Simulation summary

With DFT (r2SCAN), we obtain for ordered PtSe0.5S0.5 (P-4m2) a highest longitudinal-optic (LO) polar mode frequency of 428 cm⁻¹. Calculations on MgCdS2 (I-42d) with DFT (r2SCAN) yield a highest longitudinal-optic (LO) polar mode frequency of 395 cm⁻¹. With r2SCAN+U and PBEsol+U, we obtain for V3S5 (vanadium sulfide) (P1) a highest longitudinal-optic (LO) polar mode frequency of 433 cm⁻¹. With r2SCAN and r2SCAN+rVV10, we obtain for Ca3GeSe4 (Pmm2) a highest longitudinal-optic (LO) polar mode frequency of 256 cm⁻¹. With r2SCAN+U and HSE06, we obtain for SrCaFe(PO4)2 (P-1) a highest longitudinal-optic (LO) polar mode frequency of 1160 cm⁻¹. With r2SCAN+U and HSE06, we obtain for AlCrMoO6 (aluminum chromium molybdenum oxide) (P4_2nm) a highest longitudinal-optic (LO) polar mode frequency of 835 cm⁻¹. Calculations on Co4B6O13 (I-43m) with r2SCAN+U and HSE06 yield a highest longitudinal-optic (LO) polar mode frequency of 1177 cm⁻¹. Calculations on pseudobrookite-type cobalt dititanate with r2SCAN+U and HSE06 yield a highest longitudinal-optic (LO) polar mode frequency of 878 cm⁻¹. With DFT (r2SCAN), we obtain for wurtz-kesterite Ag2ZnSiS4 a highest longitudinal-optic (LO) polar mode frequency of 534 cm⁻¹. With r2SCAN and r2SCAN+rVV10, we obtain for Ba3Sc2S6 (barium scandium sulfide) (I4/mmm) a highest longitudinal-optic (LO) polar mode frequency of 426 cm⁻¹. With r2SCAN+U and HSE06, we obtain for Mn4Ta2O9 (manganese tantalum oxide) (P-3c1) a highest longitudinal-optic (LO) polar mode frequency of 770 cm⁻¹. With DFT (r2SCAN), we obtain for cubic YOF (F-43m) a highest longitudinal-optic (LO) polar mode frequency of 564 cm⁻¹. With DFT (r2SCAN), we obtain for SrMgH4 (strontium magnesium hydride) (Cmc2_1) a highest longitudinal-optic (LO) polar mode frequency of 1444 cm⁻¹. With r2SCAN and r2SCAN+rVV10, we obtain for Bi3GaS6 (bismuth gallium sulfide) (Cmc2_1) a highest longitudinal-optic (LO) polar mode frequency of 373 cm⁻¹. With DFT (r2SCAN), we obtain for AgNb3O8 (Ibam) a highest longitudinal-optic (LO) polar mode frequency of 832 cm⁻¹. With r2SCAN and r2SCAN+rVV10, we obtain for PtS2 (platinum disulphide) (R-3m) a highest longitudinal-optic (LO) polar mode frequency of 332 cm⁻¹. With r2SCAN and r2SCAN+rVV10, we obtain for LaY2ScSe6 (lanthanum yttrium scandium selenide) (R3) a highest longitudinal-optic (LO) polar mode frequency of 268 cm⁻¹. With DFT (r2SCAN), we obtain for SnS2 (stannic sulfide) (Fd-3m) a highest longitudinal-optic (LO) polar mode frequency of 336 cm⁻¹. With r2SCAN+U and r2SCAN+U+rVV10, we obtain for O3-nickel(IV) oxide a highest longitudinal-optic (LO) polar mode frequency of 699 cm⁻¹. With DFT (r2SCAN), we obtain for IrS2 (iridium disulphide) (Pnma) a highest longitudinal-optic (LO) polar mode frequency of 478 cm⁻¹. With DFT (r2SCAN), we obtain for intermetallic Ta2FePdSn2 (I-42d) a highest longitudinal-optic (LO) polar mode frequency of 314 cm⁻¹. With r2SCAN+U and HSE06, we obtain for BaCaVF6 (P-31c) a highest longitudinal-optic (LO) polar mode frequency of 487 cm⁻¹. With DFT (r2SCAN), we obtain for LaHo3S6 (lanthanum holmium sulfide) (P2_1/m) a highest longitudinal-optic (LO) polar mode frequency of 347 cm⁻¹. Calculations on Ru2As3P (Pm) with DFT (r2SCAN) yield a highest longitudinal-optic (LO) polar mode frequency of 427 cm⁻¹.